Simulation summary

| Crystal | Symmetry | System | Functional | Result |
|---|---|---|---|---|
| PSSe3Y | P-1 | fluorine substituting for selenium, crystallographic site 2i, (x, y, z) = (0.08, 0.04, 0.73) | r²SCAN+rVV10 with HSE06 band edges | E(+/0) - E_VBM 0.82 eV; E_CBM - E(+/0) 1.33 eV; E(0/-) - E_VBM 1.20 eV; E_CBM - E(0/-) 0.95 eV |
| Fe2S6Te | P42/mnm | pressurized to 20 GPa | GGA-PBEsol | cell volume per atom 15.3 Å³ per atom |
| GaSb3Te4Y8 | R-3m | lead substituting for antimony, 1/6 substitution | HSEsol | electronic DOS in a window of about ±0.4 eV centered on the Fermi energy 0.232 states/eV per atom |
| B4CuLi6O10 | P-1 | - | HSE | max. abs. magnetic moment per Cu atom (within atomic spheres) 0.75 μB |